Simulation summary

rhombohedral Cd2Zn3S3Se2 [#160] by r²SCANh -> theoretical minimum direct band gap 2.339 eV
Ca2Cu3O5 [Cmmm] by rev-vdW-DF2 -> crystal density 4.92 g/cm^3, D(EF) 0.332 per eV per atom